Calculated properties

- Rb2BaCdAs2 in Pmc21: r2SCAN+rVV10 electron effective mass along [100] 0.11 m_e, electron effective mass along c 0.18 m_e, electron effective mass along the b axis 0.21 m_e
- α-aluminum oxide, yttrium–oxygen complex (Y_Al–O_i): PBE0 (remark: Y_Al–O_i(-2) is lower with its parts further apart) transition level ε(0/2-) measured from the VBM 4.53 eV